LiIrAl2 (Fm-3m) by r2SCAN meta-GGA → magnetic moment per formula unit 0.00 μB